Simulation summary

MACE-MPA-0 (machine-learned potential) run on Cr1 Cu1 Fe2 in #139 finished: cell volume (8 atoms) = 94.91 Å³, volume per atom = 11.86 Å³
SG4 run on zircon scandium vanadate finished: volume of the unit cell = 280.1 Å³, number of atoms in the cell = 24
PBEsol run on S4 Si1 Sn2 in #8 (remark: doubtful: it relaxed to a cell whose proportions differ from the given one's by over 8%) finished: unit cell volume (14 atoms) = 357.3 Å³
PET-OMAD-S (machine-learned potential) run on Ba1 Pd1 Si1 Zn1 in #160 finished: volume of the unit cell (hexagonal axes) = 273.5 Å³, number of atoms in the cell = 12